Simulation summary

Compound & Symmetry & Method & Result \\
\hline
WCoRu2 & P4/mmm & r2SCAN & formation enthalpy 0.1 eV per atom \\
Y$_{3}$Co$_{3}$Ni & Cmcm & r2SCAN & 4d orbital population per Y atom (occupied states) 2.2; E$_{F}$-referenced center of mass of the occupied Y 4d partial DOS -2.05 eV; 3d orbital population per Co atom (occupied states) 7.8; E$_{F}$-referenced center of mass of the occupied Co 3d partial DOS -2.23 eV; 3d orbital population per Ni atom (occupied states) 8.8; E$_{F}$-referenced center of mass of the occupied Ni 3d partial DOS -2.20 eV \\